Calculations on Fe5CoNi4 (P4/m) with PBEsol yield a cell volume V of 107.7 Å³, a number of formula units Z of 1 and a volume per atom of 10.77 Å³. Calculations on Ni9Be2Ge2As2 (Fmm2) with r2SCAN yield a cell volume V of 675.0 Å³ and a number of formula units Z of 4. With r2SCAN+D3(BJ), we obtain for CaLa2Hg3 (P4/mmm) a cell volume V of 168.4 Å³, a number of atoms in the cell of 6 and a volume per atom of 28.07 Å³. With mBEEF, we obtain for Sc3Al (Pm-3m) a cell volume V (4 atoms) of 87.21 Å³ and a volume per atom of 21.80 Å³. Calculations on calcium iodide (CaI2) (P-3m1) with rev-vdW-DF2 yield a cell volume V of 119.7 Å³ and a number of formula units Z of 1. Calculations on Ni3PtSi8 (Pm-3m) with r2SCAN yield a cell volume V (12 atoms) of 165.4 Å³. With r2SCAN, we obtain for Ba4ScRh5 (Cmmm) a cell volume V (Z = 2) of 560.8 Å³. With r2SCAN, we obtain for cubic dititanium carbide a cell volume V of 641.3 Å³ and a number of atoms in the cell of 48. Calculations on La2Y4Li5Au (I4/mmm) with r2SCAN yield a cell volume V of 628.4 Å³ and a number of formula units Z of 2. With MACE-MPA-0 (machine-learned potential), we obtain for MoNb2CN2 (I4/mmm) a cell volume V (Z = 2) of 134.8 Å³. With rVV10, we obtain for zirconium dioxide (ZrO2) (R-3m) a cell volume V (hexagonal axes) of 232.5 Å³, a number of formula units Z of 6 and a volume per atom of 12.92 Å³. Calculations on ScNiRhGe3 (I4/mmm) with r2SCAN yield a cell volume V of 388.6 Å³, a number of formula units Z of 4 and a volume per atom of 16.19 Å³. With r2SCAN, we obtain for Ta2Cr2TiC5 (I4/mmm) a cell volume V of 207.2 Å³ and a number of formula units Z of 2. With PET-MAD-S 1.6 (machine-learned potential), we obtain for Hg3Se2 (P-421m) a cell volume V (Z = 2) of 295.3 Å³. With r2SCAN, we obtain for LaRh2B2C (I4/mmm) a cell volume V (Z = 2) of 155.5 Å³ and a volume per atom of 12.96 Å³. Calculations on PbGeAs2O8 (C2/m) with AM05 yield a cell volume V of 322.8 Å³ and a number of atoms in the cell of 24. Calculations on In3Al2PSb4 (R3m) with PBEsol yield a cell volume V (hexagonal axes, 30 atoms) of 912.7 Å³. With r2SCAN+rVV10, we obtain for Sc5SiTe4 (I4/m) a cell volume V (20 atoms) of 489.2 Å³. Calculations on Ga2PAs (P3m1) with r2SCAN yield a cell volume V of 85.85 Å³ and a number of atoms in the cell of 4. With HSEsol, we obtain for CuCdGaS3 (Cm) a cell volume V of 486.5 Å³, a number of atoms in the cell of 24 and a volume per atom of 20.27 Å³. With r2SCAN+D3(BJ), we obtain for SbSeCl (C2/m) a cell volume V (Z = 4) of 330.0 Å³. Calculations on SmAgPb (P63mc) with SevenNet-l3i5 (machine-learned potential) yield a cell volume V (Z = 2) of 157.4 Å³ and a volume per atom of 26.23 Å³. Calculations on RbCaH2F (P4/mmm) with LDA yield a cell volume V of 83.42 Å³, a number of atoms in the cell of 5 and a volume per atom of 16.68 Å³. With r2SCAN, we obtain for ErNbN2 (R-3m) a cell volume V (hexagonal axes) of 143.9 Å³ and a number of atoms in the cell of 12. With optB88-vdW, we obtain for ZrTiB4 (Immm) a cell volume V (12 atoms) of 115.1 Å³. Calculations on Zr3Pb (P63/mmc) with r2SCAN yield a cell volume V (Z = 2) of 183.0 Å³. With HSE06, we obtain for SnS2 (Fd-3m) a cell volume V (Z = 16) of 1129 Å³. Calculations on LaBrCl2 (Pm) with r2SCAN yield a cell volume V (Z = 2) of 226.7 Å³. Calculations on Ag2MgGaTe4 (I-4) with r2SCAN+rVV10 yield a cell volume V of 497.9 Å³ and a number of formula units Z of 2. Calculations on HfNb5Pd2 (Immm) with HSE12 yield a cell volume V of 279.1 Å³, a number of atoms in the cell of 16 and a volume per atom of 17.44 Å³. Calculations on GaAlAs2 (P3m1) with r2SCAN+SOC yield a cell volume V (4 atoms) of 91.31 Å³. Calculations on Mn3Cu3SbP2 (P-6) with MACE-MPA-0 (machine-learned potential) (remark: not the ground state) yield a cell volume V (Z = 1) of 128.2 Å³.